First-principles data

Q: What does MS-B86bl give for La3Ru2Sn3 (space group C2/m)?
A: The theoretical bandgap is 0.00 eV.

Q: What does DFT-r2SCAN give for monoclinic Ti4Nb3Mo4 (space group C2/m, monoclinic)?
A: The theoretical bandgap is 0.00 eV.

Task: estimate the DFT-r2SCAN result for SrPt2Ga4 (space group Pnma).
Answer: theoretical bandgap 0.00 eV

Q: What does DFT (LDA) give for rhombohedral ordered CuSi0.5Ge0.5AsS (space group R3m, rhombohedral) (superlattice period 2 + 2)?
A: The theoretical bandgap is 0.00 eV.

Q: What does DFT-HSE06 give for monoclinic Co(SH)S (space group P21/m, monoclinic)?
A: The theoretical bandgap is 1.93 eV.

Task: estimate the DFT-HSE06 result for the (11-20) surface plane of rhombohedral NiF3 (space group R-3, rhombohedral) (9.6 Å thick film) (remark: doubtful: the result may owe much to the strain of another method's geometry).
Answer: theoretical bandgap 1.41 eV

Task: estimate the DFT-HSE06 result for rhombohedral BaTcF6 (space group R-3, rhombohedral).
Answer: theoretical bandgap 4.35 eV

Q: What does DFT-r2SCAN give for monoclinic InGeO (space group C2/c, monoclinic)?
A: The theoretical bandgap is 0.92 eV.